Calculated properties

BaHgTe5Zn3 in P213
functional: a learned potential, on slabs that it relaxed and DFT didn't
area-weighted surface energy of the Wulff shape (MLIP-relaxed slabs, no DFT relaxation): 0.40 J/m2
surface area share of the dominant form in the equilibrium morphology (slabs relaxed by ML potential, not DFT): 45 %
equilibrium morphology flatness from MLFF-optimised slabs without DFT re-optimisation: 1
elongation of the Wulff construction from slabs optimized with a machine learning interatomic potential but not with DFT: 1
equilibrium morphology sphericity (slabs optimised by ML potential, not by DFT): 0.95

CeSmSi in I4/mmm, face: (0 0 1)
functional: a learned potential, on slabs that it relaxed and DFT didn't
area-weighted surface energy of the Wulff shape (MLIP-relaxed slabs, no DFT relaxation): 1.13 J/m2
surface area share of the dominant form in the equilibrium morphology (slabs relaxed by ML potential, not DFT): 21 %
equilibrium morphology flatness from MLFF-optimised slabs without DFT re-optimisation: 1
elongation of the Wulff construction from slabs optimized with a machine learning interatomic potential but not with DFT: 1.01
equilibrium morphology sphericity (slabs optimised by ML potential, not by DFT): 0.96
area fraction of {001} facets in the Wulff shape (MLIP-relaxed slabs, no DFT relaxation): 21.2 %

stannite Cu2HgSiTe4 in I-42m, face: (0 0 1)
functional: a learned potential, on slabs that it relaxed and DFT didn't
area-weighted surface energy of the Wulff shape (MLIP-relaxed slabs, no DFT relaxation): 0.49 J/m2
surface area share of the dominant form in the equilibrium morphology (slabs relaxed by ML potential, not DFT): 38 %
equilibrium morphology flatness from MLFF-optimised slabs without DFT re-optimisation: 1.23
elongation of the Wulff construction from slabs optimized with a machine learning interatomic potential but not with DFT: 1
equilibrium morphology sphericity (slabs optimised by ML potential, not by DFT): 0.94
area fraction of {001} facets in the Wulff shape (MLIP-relaxed slabs, no DFT relaxation): 18 %

MgAuZn in Cmcm
functional: a learned potential, on slabs that it relaxed and DFT didn't
area-weighted surface energy of the Wulff shape (MLIP-relaxed slabs, no DFT relaxation): 1.16 J/m2
surface area share of the dominant form in the equilibrium morphology (slabs relaxed by ML potential, not DFT): 30 %
equilibrium morphology flatness from MLFF-optimised slabs without DFT re-optimisation: 1.177
elongation of the Wulff construction from slabs optimized with a machine learning interatomic potential but not with DFT: 1.06
equilibrium morphology sphericity (slabs optimised by ML potential, not by DFT): 0.96

MoO3 in P213
functional: a learned potential, on slabs that it relaxed and DFT didn't
area-weighted surface energy of the Wulff shape (MLIP-relaxed slabs, no DFT relaxation): 0.46 J/m2
surface area share of the dominant form in the equilibrium morphology (slabs relaxed by ML potential, not DFT): 45 %
equilibrium morphology flatness from MLFF-optimised slabs without DFT re-optimisation: 1
elongation of the Wulff construction from slabs optimized with a machine learning interatomic potential but not with DFT: 1
equilibrium morphology sphericity (slabs optimised by ML potential, not by DFT): 0.92